Calculated properties

Task: estimate the HSE06 + SOC result for holes in SbO(AsO<sub>4</sub>) (C2/c, no. 15).
Answer: Seebeck coefficient (1e+18 cm⁻³ doping, 600 K) 801 μV K⁻¹, Seebeck coefficient (1e+19 cm⁻³ doping, 600 K) 602 μV K⁻¹, Seebeck coefficient (1e+20 cm⁻³ doping, 600 K) 404 μV K⁻¹ and Seebeck coefficient (1e+21 cm⁻³ doping, 600 K) 208 μV K⁻¹

Q: What does r2SCAN + SOC give for holes in ordered Sr<sub>0.2</sub>Ca<sub>0.8</sub>Se (C2/m, no. 12)?
A: The Seebeck coefficient (1e+18 cm⁻³ doping, 600 K) is 583 μV K⁻¹, the Seebeck coefficient (1e+19 cm⁻³ doping, 600 K) is 386 μV K⁻¹, the Seebeck coefficient (1e+20 cm⁻³ doping, 600 K) is 198 μV K⁻¹ and the Seebeck coefficient (1e+21 cm⁻³ doping, 600 K) is 66 μV K⁻¹.

Q: What does HSE06 + SOC give for holes in Ba<sub>2</sub>Bi<sub>2</sub>O<sub>2</sub>S<sub>3</sub> (C2/m, no. 12)?
A: The Seebeck coefficient (1e+18 cm⁻³ doping, 600 K) is 607 μV K⁻¹, the Seebeck coefficient (1e+19 cm⁻³ doping, 600 K) is 410 μV K⁻¹, the Seebeck coefficient (1e+20 cm⁻³ doping, 600 K) is 228 μV K⁻¹ and the Seebeck coefficient (1e+21 cm⁻³ doping, 600 K) is 86 μV K⁻¹.

Q: What does r2SCAN + SOC give for holes in LiH<sub>3</sub>As<sub>2</sub>O<sub>7</sub> (C2/m, no. 12) (remark: The holes are so heavy that they may hop rather than move in bands, which the calculation assumes)?
A: The Seebeck coefficient (1e+18 cm⁻³ doping, 600 K) is 864 μV K⁻¹, the Seebeck coefficient (1e+19 cm⁻³ doping, 600 K) is 665 μV K⁻¹, the Seebeck coefficient (1e+20 cm⁻³ doping, 600 K) is 467 μV K⁻¹ and the Seebeck coefficient (1e+21 cm⁻³ doping, 600 K) is 272 μV K⁻¹.

Q: What does r2SCAN + SOC give for electrons in CaVF7 (P21/m) (remark: The electrons are so heavy that they may hop rather than move in bands, which the calculation assumes)?
A: The Seebeck coefficient (1e+18 cm⁻³ doping, 600 K) is -856 μV K⁻¹, the Seebeck coefficient (1e+19 cm⁻³ doping, 600 K) is -657 μV K⁻¹, the Seebeck coefficient (1e+20 cm⁻³ doping, 600 K) is -459 μV K⁻¹ and the Seebeck coefficient (1e+21 cm⁻³ doping, 600 K) is -260 μV K⁻¹.

Q: What does HSE06 + SOC give for electrons in BaTi<sub>2</sub>O<sub>5</sub> (C2, no. 5)?
A: The Seebeck coefficient (1e+18 cm⁻³ doping, 600 K) is -608 μV K⁻¹, the Seebeck coefficient (1e+19 cm⁻³ doping, 600 K) is -410 μV K⁻¹, the Seebeck coefficient (1e+20 cm⁻³ doping, 600 K) is -219 μV K⁻¹ and the Seebeck coefficient (1e+21 cm⁻³ doping, 600 K) is -72 μV K⁻¹.

Task: estimate the HSE06 + SOC result for electrons in gunningite (ZnSO<sub>4</sub>·H<sub>2</sub>O).
Answer: Seebeck coefficient (1e+18 cm⁻³ doping, 600 K) -493 μV K⁻¹, Seebeck coefficient (1e+19 cm⁻³ doping, 600 K) -298 μV K⁻¹ and Seebeck coefficient (1e+20 cm⁻³ doping, 600 K) -124 μV K⁻¹

Task: estimate the HSE06 + SOC result for holes in SeS<sub>2</sub> (P1, no. 1).
Answer: Seebeck coefficient (1e+18 cm⁻³ doping, 600 K) 705 μV K⁻¹, Seebeck coefficient (1e+19 cm⁻³ doping, 600 K) 507 μV K⁻¹, Seebeck coefficient (1e+20 cm⁻³ doping, 600 K) 310 μV K⁻¹ and Seebeck coefficient (1e+21 cm⁻³ doping, 600 K) 132 μV K⁻¹

Q: What does HSE06 + SOC give for electrons in LaScGe<sub>2</sub>O<sub>7</sub> (C2, no. 5)?
A: The Seebeck coefficient (1e+18 cm⁻³ doping, 600 K) is -489 μV K⁻¹, the Seebeck coefficient (1e+19 cm⁻³ doping, 600 K) is -294 μV K⁻¹ and the Seebeck coefficient (1e+20 cm⁻³ doping, 600 K) is -121 μV K⁻¹.

Q: What does r2SCAN + SOC give for holes in Sr<sub>3</sub>Sn<sub>2</sub>O<sub>7</sub> (I4/mmm, no. 139)?
A: The Seebeck coefficient (1e+18 cm⁻³ doping, 600 K) is 745 μV K⁻¹, the Seebeck coefficient (1e+19 cm⁻³ doping, 600 K) is 547 μV K⁻¹, the Seebeck coefficient (1e+20 cm⁻³ doping, 600 K) is 352 μV K⁻¹ and the Seebeck coefficient (1e+21 cm⁻³ doping, 600 K) is 179 μV K⁻¹.

Task: estimate the HSE06 + SOC result for electrons in Nowotny–Juza LiMgAs.
Answer: Seebeck coefficient (1e+18 cm⁻³ doping, 600 K) -528 μV K⁻¹, Seebeck coefficient (1e+19 cm⁻³ doping, 600 K) -331 μV K⁻¹ and Seebeck coefficient (1e+20 cm⁻³ doping, 600 K) -150 μV K⁻¹

Q: What does r2SCAN + SOC give for holes in AlNbO<sub>4</sub> (P2/c, no. 13)?
A: The Seebeck coefficient (1e+18 cm⁻³ doping, 600 K) is 805 μV K⁻¹, the Seebeck coefficient (1e+19 cm⁻³ doping, 600 K) is 607 μV K⁻¹, the Seebeck coefficient (1e+20 cm⁻³ doping, 600 K) is 409 μV K⁻¹ and the Seebeck coefficient (1e+21 cm⁻³ doping, 600 K) is 218 μV K⁻¹.

Task: estimate the HSE06 + SOC result for holes in cubic LaAlO3 (Pm-3m).
Answer: Seebeck coefficient (1e+18 cm⁻³ doping, 600 K) 808 μV K⁻¹, Seebeck coefficient (1e+19 cm⁻³ doping, 600 K) 610 μV K⁻¹, Seebeck coefficient (1e+20 cm⁻³ doping, 600 K) 413 μV K⁻¹ and Seebeck coefficient (1e+21 cm⁻³ doping, 600 K) 223 μV K⁻¹

Task: estimate the r2SCAN + SOC result for electrons in Ba<sub>3</sub>Te<sub>2</sub>Se (Immm, no. 71).
Answer: Seebeck coefficient (1e+18 cm⁻³ doping, 600 K) -583 μV K⁻¹, Seebeck coefficient (1e+19 cm⁻³ doping, 600 K) -385 μV K⁻¹, Seebeck coefficient (1e+20 cm⁻³ doping, 600 K) -196 μV K⁻¹ and Seebeck coefficient (1e+21 cm⁻³ doping, 600 K) -61 μV K⁻¹

Q: What does HSE06 + SOC give for electrons in BaSn<sub>2</sub>F<sub>6</sub> (C2/c, no. 15)?
A: The Seebeck coefficient (1e+18 cm⁻³ doping, 600 K) is -714 μV K⁻¹, the Seebeck coefficient (1e+19 cm⁻³ doping, 600 K) is -516 μV K⁻¹, the Seebeck coefficient (1e+20 cm⁻³ doping, 600 K) is -318 μV K⁻¹ and the Seebeck coefficient (1e+21 cm⁻³ doping, 600 K) is -127 μV K⁻¹.

Q: What does HSE06 + SOC give for electrons in ZrCuSiAs (P4/nmm, no. 129)?
A: The Seebeck coefficient (1e+18 cm⁻³ doping, 600 K) is -13 μV K⁻¹, the Seebeck coefficient (1e+19 cm⁻³ doping, 600 K) is -13 μV K⁻¹ and the Seebeck coefficient (1e+21 cm⁻³ doping, 600 K) is -7 μV K⁻¹.

Task: estimate the HSE06 + SOC result for electrons in Ba<sub>2</sub>VO<sub>2</sub>F<sub>5</sub> (P-1, no. 2) (remark: The electrons are so heavy that they may hop rather than move in bands, which the calculation assumes).
Answer: Seebeck coefficient (1e+18 cm⁻³ doping, 600 K) -801 μV K⁻¹, Seebeck coefficient (1e+19 cm⁻³ doping, 600 K) -602 μV K⁻¹, Seebeck coefficient (1e+20 cm⁻³ doping, 600 K) -403 μV K⁻¹ and Seebeck coefficient (1e+21 cm⁻³ doping, 600 K) -200 μV K⁻¹

Q: What does r2SCAN + SOC give for holes in Ba<sub>2</sub>HfS<sub>4</sub> (I4/mmm, no. 139) (remark: The undoped crystal's own electrons and holes change the coefficient by 10 μV/K or more up to 10¹⁸ per cm³ at 900 K, and the second set's often at heavier doping and lower temperature too. Those values hang on the gap, and on giving electrons and holes the same relaxation time. r2SCAN usually makes a gap too narrow. HSE06 gives these bands a gap of 1.62 eV)?
A: The Seebeck coefficient (1e+18 cm⁻³ doping, 600 K) is 733 μV K⁻¹, the Seebeck coefficient (1e+19 cm⁻³ doping, 600 K) is 535 μV K⁻¹, the Seebeck coefficient (1e+20 cm⁻³ doping, 600 K) is 340 μV K⁻¹ and the Seebeck coefficient (1e+21 cm⁻³ doping, 600 K) is 166 μV K⁻¹.

Q: What does r2SCAN + SOC give for electrons in ZrAs<sub>2</sub> (Pnma, no. 62) (remark: The undoped crystal's own electrons and holes change the coefficient by 10 μV/K or more up to 10²¹ per cm³ at 300 K, up to 10²¹ at 600 K and up to 10²¹ at 900 K, and the second set's often at heavier doping and lower temperature too. Those values hang on the overlap, and on giving electrons and holes the same relaxation time. r2SCAN can close a real gap. HSE06 gives these bands no gap)?
A: The Seebeck coefficient (1e+18 cm⁻³ doping, 600 K) is -15 μV K⁻¹, the Seebeck coefficient (1e+19 cm⁻³ doping, 600 K) is -16 μV K⁻¹, the Seebeck coefficient (1e+20 cm⁻³ doping, 600 K) is -19 μV K⁻¹ and the Seebeck coefficient (1e+21 cm⁻³ doping, 600 K) is -30 μV K⁻¹.

Q: What does r2SCAN + SOC give for holes in K3HSe2O8 (C2/c) (remark: The holes are so heavy that they may hop rather than move in bands, which the calculation assumes)?
A: The Seebeck coefficient (1e+18 cm⁻³ doping, 600 K) is 781 μV K⁻¹, the Seebeck coefficient (1e+19 cm⁻³ doping, 600 K) is 582 μV K⁻¹, the Seebeck coefficient (1e+20 cm⁻³ doping, 600 K) is 384 μV K⁻¹ and the Seebeck coefficient (1e+21 cm⁻³ doping, 600 K) is 192 μV K⁻¹.

Q: What does HSE06 + SOC give for electrons in AgAlGe<sub>2</sub>O<sub>6</sub> (C2/c, no. 15)?
A: The Seebeck coefficient (1e+18 cm⁻³ doping, 600 K) is -469 μV K⁻¹, the Seebeck coefficient (1e+19 cm⁻³ doping, 600 K) is -275 μV K⁻¹ and the Seebeck coefficient (1e+20 cm⁻³ doping, 600 K) is -107 μV K⁻¹.

Q: What does HSE06 + SOC give for holes in Cs<sub>2</sub>YbCl<sub>4</sub> (I4/mmm, no. 139) (remark: The holes are so heavy that they may hop rather than move in bands, which the calculation assumes)?
A: The Seebeck coefficient (1e+18 cm⁻³ doping, 600 K) is 860 μV K⁻¹, the Seebeck coefficient (1e+19 cm⁻³ doping, 600 K) is 662 μV K⁻¹, the Seebeck coefficient (1e+20 cm⁻³ doping, 600 K) is 463 μV K⁻¹ and the Seebeck coefficient (1e+21 cm⁻³ doping, 600 K) is 264 μV K⁻¹.

Q: What does HSE06 + SOC give for electrons in CuSbF<sub>6</sub> (Fm-3m, no. 225)?
A: The Seebeck coefficient (1e+18 cm⁻³ doping, 600 K) is -238 μV K⁻¹, the Seebeck coefficient (1e+19 cm⁻³ doping, 600 K) is -270 μV K⁻¹ and the Seebeck coefficient (1e+20 cm⁻³ doping, 600 K) is -132 μV K⁻¹.

Task: estimate the HSE06 + SOC result for holes in La<sub>2</sub>Zr<sub>2</sub>O<sub>7</sub> pyrochlore.
Answer: Seebeck coefficient (1e+18 cm⁻³ doping, 600 K) 784 μV K⁻¹, Seebeck coefficient (1e+19 cm⁻³ doping, 600 K) 586 μV K⁻¹, Seebeck coefficient (1e+20 cm⁻³ doping, 600 K) 388 μV K⁻¹ and Seebeck coefficient (1e+21 cm⁻³ doping, 600 K) 191 μV K⁻¹